First-principles data

With G₀W₀@r2SCAN, we obtain for the copper chromium oxide CuCrO2 (P63/mmc, no. 194) a least direct gap within one spin by G0W0 from r2SCAN of 2.91 eV, a splitting of the conduction edge between the spins by G0W0 from r2SCAN of 0.00 eV, a band gap by G0W0 from r2SCAN of 2.77 eV and a splitting of the valence edge between the spins by G0W0 from r2SCAN of 0.00 eV. As measured, CuCrO2 (R-3m) has a band gap of 3.2 eV.